1. intermetallic NiPd₂Zn (Fm3̄m, No. 225): DFT-r2SCAN largest local moment 0.90 μB, magnetic polarization J 0.20 T, absolute value of the spin polarization at E_F 77 %, FM stabilisation energy against the most favourable competing order 13 meV per magnetic atom
2. potassium sodium zinc oxide KNaZnO₂ (C2/c, No. 15), (001) facet, film 8.9 angstroms in thickness: DFT-r2SCAN theoretical energy gap 2.15 eV